DFT results

We ran r²SCAN on monoclinic BaSiP2O8 (space group C2/m) and found that its mean onsite force constant of the barium atoms is 91 N/m, its mean onsite force constant of the silicon atoms is 484 N/m, its mean onsite force constant of the phosphorus atoms is 1056 N/m and its mean onsite force constant of the oxygen atoms is 389 N/m.

When L10 RhV is calculated with r²SCAN, the compression modulus is 254 GPa.

When the (100) surface of Na2TlPO4 (space group I-42m) (11.2 Å film) is calculated with PBEsol, the E_vac − E_VBM is 5.80 eV.

When monoclinic In2Tl3Br5 (space group C2/m) is calculated with r²SCAN+rVV10, the conduction-band density-of-states effective mass is 0.62 mₑ, the electron effective density of states (Nc) at room temperature is 1.2e+19 per cm³, the splitting between the lowest and second-lowest conduction bands is 1.13 eV, the mh is 0.45 mₑ, the mh* (DOS) is 0.87 mₑ and the valence-band effective DOS at room temperature is 2.1e+19 per cm³.

We ran r²SCAN shifted to the HSE06 gap on trigonal ordered In0.25Ga0.75N (space group P3m1) and found that its long-wavelength refractive index is 2.34, its high-frequency dielectric constant is 5.49, its refractive index at 589 nm is 2.52, its birefringence in the long-wavelength limit is 0.059, its birefringence (λ = 589 nm) is 0.090 and its photon energy at which the direct absorption coefficient reaches 1 μm⁻¹ is 1.91 eV.

We ran r²SCAN+rVV10 on La4SbPSe2 (space group P2/m) and found that its Im ε_inter at ħω = 3 eV is 6.0 and its Im ε_inter at ħω = 5 eV is 7.2.

We ran r²SCAN on tetragonal Pt3HfLa2Ge4 (space group P-4m2) and found that its bare Drude plasma energy is 3.18 eV, its smallest principal value of unscreened ħω_p is 1.13 eV, its lowest volume plasmon energy Ep is 15.39 eV, its total solar absorptance of an opaque surface is 48 %, its visible transmittance T_vis at a film thickness of 10 nm is 27 % and its hyperbolic spectral bandwidth Δ(ħω) is 0.00 eV.

We ran r²SCAN on orthorhombic AuPt5Y2 (space group Pbam) and found that its elastic shear modulus is 73.2 GPa, its modulus of elasticity is 193 GPa, its Poisson's coefficient ν is 0.32, its mass density is 16 g cm⁻³, its modulus of hydrostatic compression is 176 GPa and its universal anisotropy index A^U is 0.31.